First-principles data

At the DFT-r2SCAN level, KNa2Zn2F7 (#139) shows an E_f of -2.8 eV atom⁻¹. At the DFT-r2SCAN level, TaIBr4 (#2) shows an E_f of -1.0 eV atom⁻¹. At the DFT-PBEsol level, BaSrSe2O8 (#164) shows an E_f of -1.7 eV atom⁻¹. According to DFT-PBEsol, La4Ti3O12 (R-3) has an E_f of -3.4 eV atom⁻¹. According to PBE+U, EuRuC2 (#63) has an E_f of 0.1 eV atom⁻¹. At the PET-OMat-S (machine-learned potential) level, CdZn2SeTe2 (#21) shows an E_f of -0.4 eV atom⁻¹. According to DFT (LDA), HfGeP (#129) (remark: doubtful: it includes the strain energy of another functional's geometry) has an E_f of -0.8 eV atom⁻¹. At the r²SCAN+U+rVV10 level, Co2IrBr8 (#2) shows an E_f of -0.5 eV atom⁻¹. At the r²SCANh level, Li2ZnGeO4 (#31) shows an E_f of -2.1 eV atom⁻¹. According to DFT (LDA), a two-dimensional (2D) nanosheet of TlCdFBr2 (#11) (1 ML) has an E_f of -1.5 eV atom⁻¹. According to DFT-r2SCAN, RuP2O7 (#2) has an E_f of -1.9 eV atom⁻¹. At the DFT-r2SCAN level, Zr2CuZn3 (P63/mmc) shows an E_f of -0.3 eV atom⁻¹. At the r²SCAN+SOC level, Ru3Si2B2 (Cmmm) shows an E_f of -0.2 eV atom⁻¹. According to DFT-r2SCAN, BaIrO4 (#2) has an E_f of -1.6 eV atom⁻¹. According to DFT-r2SCAN, Cu2MgSiTe2S2 (#5) has an E_f of -0.6 eV atom⁻¹. At the DFT-r2SCAN level, Sc2AlN3 (P-3m1) shows an E_f of -1.9 eV atom⁻¹. At the DFT-r2SCAN level, Ca3SiO5 (#186) shows an E_f of -3.3 eV atom⁻¹. Experiment gives Ca3SiO5 (phase not stated) a formation enthalpy of -2929.2 kJ/mol (single crystal, 298 K). At the DFT-r2SCAN level, La2NiIr2 (Immm) shows an E_f of -0.6 eV atom⁻¹. At the r²SCAN+rVV10 level, CmSeI (#59) shows an E_f of -1.8 eV atom⁻¹. According to DFT-PBEsol, Ta3Nb3Te2 (R32) (1 + 1 superlattice) has an E_f of -0.1 eV atom⁻¹. At the DFT-r2SCAN level, Ba2YO4 (I4/mmm) shows an E_f of -2.9 eV atom⁻¹. At the DFT-PBEsol level, ZrTaTi2V2Ru2 (#115) shows an E_f of -0.3 eV atom⁻¹. At the DFT-r2SCAN level, CoZn4 (#198) shows an E_f of 0.0 eV atom⁻¹. According to PET-MAD-S 1.6 (machine-learned potential), BaPdCuSi (#160) has an E_f of -0.5 eV atom⁻¹. At the DFT-r2SCAN level, WMo3 (P4/mmm) shows an E_f of 0.0 eV atom⁻¹. According to MS-B86bl, SrLi2Pd (#63) (remark: doubtful: it includes the strain energy of another functional's geometry) has an E_f of -0.3 eV atom⁻¹. According to DFT-r2SCAN, Na2ThUN4 (P2/m) has an E_f of -1.2 eV atom⁻¹. At the r²SCAN+rVV10 level, NaSnSi3P4 (#12) shows an E_f of -0.3 eV atom⁻¹. At the DFT-r2SCAN level, Nd3CuGeS7 (#173) shows an E_f of -1.7 eV atom⁻¹. According to RPA@PBEsol, MnGe (P6/mmm) (spins ferromagnetic) (remark: doubtful: it includes the strain energy of another functional's geometry) has an E_f of -0.1 eV atom⁻¹. At the r²SCAN+U level, AgMnVO4 (Pnma) shows an E_f of -1.9 eV atom⁻¹. According to DFT-r2SCAN, Ti2W8Mn5 (#136) has an E_f of 0.0 eV atom⁻¹.